Computed values

We ran HSE06 with spin–orbit coupling on electrons in SnTe2S6 [No. 12] and found that its peak thermoelectric power factor per relaxation time at 300 K for a thermopower magnitude of 100 μV/K or more is 3.7 ×10¹⁰ W/(m K² s) and its peak thermoelectric power factor per relaxation time at 600 K for a thermopower magnitude of 100 μV/K or more is 17 ×10¹⁰ W/(m K² s).

When a Cd0.1875Mg0.8125S0.3125Te0.6875/gallium antimonide heterostructure, coherently strained to (110)-oriented GaSb is calculated with HSE06 with spin–orbit coupling, the valence band offset (first layer relative to the second layer) is -1.495 eV, the theoretical band gap E_g of the first layer is 2.420 eV and the theoretical band gap E_g of the second layer is 0.593 eV.

When a (001) slab of TiGeO4 [No. 14] (9.8 Å thick film) is calculated with PBEsol+U (remark: doubtful: it includes the strain energy of another functional's geometry), the surface energy σ is 1.42 J m-2.

When InAl2N3 [No. 164] is calculated with B3LYP, the theoretical minimum direct band gap is 4.671 eV.